According to r2SCAN+SOC, YZrNi10 (Pmmm) has an orbital magnetic moment of yttrium with spins along the a axis of -0.002 μ_B and an orbital magnetic moment of zirconium with spins along the a axis of -0.003 μ_B. At the r2SCAN+SOC level, tetragonal ScZrFe₂ (P4/mmm, No. 123) shows an orbital magnetic moment of iron with spins along the a axis of 0.057 μ_B. At the r2SCAN+SOC level, ScCo2NiC (P4/mmm) shows a μ_orb of Ni (spins ∥ c) of 0.013 μ_B, a μ_orb of C (spins ∥ c) of 0.002 μ_B and an orbital magnetic moment of cobalt with spins along the a axis of 0.039 μ_B. According to r2SCAN+SOC, tetragonal ZrTaFeRu (P4mm, No. 99) has a μ_orb of Zr (spins ∥ c) of -0.005 μ_B, a μ_orb of Ta (spins ∥ c) of -0.009 μ_B, a μ_orb of Fe (spins ∥ c) of 0.042 μ_B and a μ_orb of Ru (spins ∥ c) of -0.002 μ_B. At the r2SCAN+SOC level, CrRh6Ir (P4/mmm) shows an orbital magnetic moment of chromium with spins along the a axis of 0.048 μ_B. According to r2SCAN+SOC, orthorhombic Y₂CoGa (Amm2, No. 38) has a μ_orb of Co (spins ∥ c) of 0.083 μ_B and an orbital moment μL of Co for b-axis magnetisation of 0.080 μ_B. At the r2SCAN+SOC level, rhombohedral ScZrMnCo₃ (R3m, No. 160) shows an orbital magnetic moment of cobalt with spins along the a axis of 0.072 μ_B. According to r2SCAN+SOC, Y2MgCo (P4/mmm) has a μ_orb of Co (spins ∥ c) of 0.055 μ_B and an orbital magnetic moment of cobalt with spins along the a axis of 0.057 μ_B. At the r2SCAN+SOC level, rhombohedral Sc₂CrAl₃ (R3̄m, No. 166) shows a μ_orb of Sc (spins ∥ c) of -0.002 μ_B and an orbital magnetic moment of scandium with spins along the a axis of -0.002 μ_B. According to r2SCAN+SOC, Co2Ni3Pt3 (Pmmm) has an orbital magnetic moment of cobalt with spins along the a axis of 0.102 μ_B and an orbital moment μL of Co for b-axis magnetisation of 0.085 μ_B. According to r2SCAN+SOC, MgCr2O6 (C2/m) has an orbital moment μL of Cr for b-axis magnetisation of -0.013 μ_B and an orbital moment μL of Cr for spins parallel to [0.24 0 1] of -0.009 μ_B. At the r2SCAN+SOC level, monoclinic Fe₂Ni₂Cu (C2/m, No. 12) shows an orbital moment μL of Ni for b-axis magnetisation of 0.047 μ_B and an orbital moment μL of Cu for b-axis magnetisation of 0.006 μ_B.